SnSSe, ultrathin sheet, 2L, parallel, top-layer Se over bottom-layer S / PBEsol+D3 / binding energy per unit area between the two layers: 0.190 J/m2
BiSbSTe2, ultrathin sheet, double layer, interlayer rotation 180°, Te–Te eclipsed across the interface / PBE+D3(BJ) / binding energy per unit area between the two layers: 0.241 J/m2
InTe, sheet, two layers, parallel, Te over Te / DFT (LDA) / binding energy per unit area between the two layers: 0.069 J/m2
CdF2, sheet, two layers, turned 180°, F over Cd / PBE+D3(BJ) / binding energy per unit area between the two layers: 0.295 J/m2